Computed values

crystal, space group, system, method, remark, result
In2GeTe, I-42d, -, r²SCAN+rVV10, -, volume per atom 32 Å3/atom
CaF2, Fm-3m, O substituting for F, r²SCAN with HSE06 band edges, -, PL band width W(300 K) for electron capture by the 0 state 0.82 eV
trigonal La2O3(0001)/SiC2N4(100) stack, -, -, r²SCAN+rVV10, -, shortest nearest-neighbor distance across the interface 1.61 Å; dipole potential step across the interface -1.84 eV
Al3Ir5, P4/mmm, -, "r²SCAN, with independent particles", -, optical constant k of the film at 248 nm 2.06; film refractive index at 248 nm 2.06
GaIr2Zn, Fm-3m, on the lattice of ZnCo2Ga, GGA-PBEsol, -, lowest Γ-point phonon frequency excluding acoustic modes (imaginary reported as negative) 208.6 1/cm
RbInO2, R3m, -, MACE-MPA-0 (machine-learned potential), -, lowest Γ-point phonon frequency excluding acoustic modes (imaginary reported as negative) 65.94 1/cm
K2Ca3Cl8, C2/m, -, HSE06 hybrid DFT, -, "computed smallest direct band-gap energy E_g,dir 6.97 eV; computed SOC-corrected band gap 6.84 eV"
CuTa2S4, P3m1, -, r²SCAN+rVV10, -, total DOS at the Fermi energy calculated with SOC 0.30 per eV per atom; cohesive energy with SOC 5.65 eV/atom
diamond-cubic Ge, -, Si substitutional complexed with the H interstitial, HSE06 hybrid DFT, shallow levels aren't counted, highest stable charge state 1 e; min. stable charge state -1 e
BaCr10S16, P-1, -, r2SCAN meta-GGA, -, K/μ 1.58; speed of longitudinal sound waves 5.46 km/s; transverse acoustic velocity 3.20 km/s; average speed of sound 3.55 km/s; characteristic Debye temperature Θ 396 K; minimum phonon thermal conductivity 0.93 W m⁻¹ K⁻¹
RhHgRbF6, P312, -, HSE06 hybrid DFT, -, computed E_gap 3.5 eV
TiZrCa2Si2O10, P-1, "O-site vacancy, site 2i at 0.27 0.39 0.11", HSE06 hybrid DFT, further charges may be stable, (+2/+1) level relative to the valence band maximum 3.99 eV; (+2/+1) level's depth below the conduction band minimum 1.02 eV; (+1/0) level relative to the valence band maximum 4.08 eV; (+1/0) level's depth below the conduction band minimum 0.94 eV
TiNbAlN, P-6m2, "(11-20) surface, 4.5 Å film", GGA-PBEsol, -, electron work function 3.7 eV
VN(100)/ZnSe(100) stack, -, -, r²SCAN+rVV10, this method failed a lab check: work of separation, interfacial work of separation 0.827 J m⁻²
NiPd2Sc3, P4/mmm, -, DFT-LDA, -, mean density of states in a window of roughly ±0.2 eV centred on E_F 0.626 states/eV per atom
fluorpyromorphite (Pb5P3O12F), -, -, r²SCAN shifted to the HSE06 gap, -, refractive index n (λ → ∞) 1.95; ε_inf 3.79; refractive index at 589 nm 1.99; Δn (long-wavelength limit) 0.006; birefringence (λ = 589 nm) 0.008; Abbe number 34
Sc3B5O12, Pmna, -, r2SCAN meta-GGA, -, stiffness matrix element C11 506 GPa; stiffness matrix element C12 108 GPa; stiffness matrix element C13 144 GPa; stiffness matrix element C22 383 GPa; stiffness matrix element C23 85.2 GPa; stiffness matrix element C33 391 GPa
NaPb2MnBr8, P2/m, -, r²SCAN+U+rVV10, -, Pb 6s PDOS at E_F (states/eV/Pb atom) 0.26; Pb 6p PDOS at E_F (states/eV/Pb atom) 0.017; Mn 3d PDOS at E_F (states/eV/Mn atom) 0.24; Br 4p PDOS at E_F (states/eV/Br atom) 0.35
WMo3Se4S4, P3m1, -, r²SCAN+rVV10 and r²SCAN, -, stiffness matrix element C11 214 GPa; stiffness matrix element C12 52.2 GPa; stiffness matrix element C13 10.9 GPa; stiffness matrix element C33 48.2 GPa; stiffness matrix element C44 15.5 GPa; stiffness matrix element C14 0.0 GPa
Ag2YSr, P4/mmm, -, r2SCAN meta-GGA, -, electronic DOS at the Fermi energy 0.86 per eV per atom
MnLa4Si3O13, P63, at 300 K, r²SCAN+U, -, lattice thermal conductivity along the a axis within a single 100 nm grain 1.5 W m⁻¹ K⁻¹; phonon thermal conductivity in the b direction inside one 100 nm grain 1.5 W m⁻¹ K⁻¹; κ_L along c in a single 100 nm grain 1.7 W m⁻¹ K⁻¹
In2Sr3P4, Pnnm, "Dy substituting for Sr, site 2a at 0 0 0, in the growth that favours it most", r²SCAN+rVV10 with HSE06 band edges, -, formation energy in the +1 charge state with the Fermi level at the valence band maximum -0.23 eV; formation energy in the 0 charge state with the Fermi level at the valence band maximum 1.09 eV
Zn5Co5Y2, Pmmm, -, r2SCAN meta-GGA, -, electronic DOS at the Fermi energy 0.51 per eV per atom
CaBa2O3, P-3m1, -, r2SCAN meta-GGA, -, "bandgap (r2SCAN, SOC not included) 2.71 eV"
Ti3Zr3SiAs2, P-62m, -, r2SCAN meta-GGA, -, reflectance dip wavelength 440 nm; R_min at the reflectivity dip 36 %
C13H14ClN3O3, P-1, -, r²SCAN+rVV10, -, average C Bader charge 0.24 e; average H Bader charge 0.27 e; average O Bader charge -1.25 e; average N Bader charge -1.00 e; average Cl Bader charge -0.24 e
Mo2Ru4CuAl, R-3m, "(11-20) surface, 6.4 Å film", GGA-PBEsol, -, electron work function 4.9 eV
In2Ga3As2Sb3, R3m, -0.5% biaxial strain in the (10-10) plane, r2SCAN meta-GGA, -, lowest Γ-point phonon frequency excluding acoustic modes (imaginary reported as negative) 30.29 1/cm
Hf3Th2GaN3(130) surface, Cmcm, -, r2SCAN meta-GGA, -, surface energy γ 1.5 J m⁻²
Fr3TeSe, P-6, -, r²SCAN+rVV10, -, volume per atom 49 Å3/atom
RbBaCrF6, Imma, -, HSE06 hybrid DFT, -, "computed smallest direct band-gap energy E_g,dir 4.67 eV"
Pd6La2P, -, "(0001) film, about 11 Å thick (on the ordered crystal's own axes), with Cu for the outermost Pd", GGA-PBEsol, -, electron work function 4.0 eV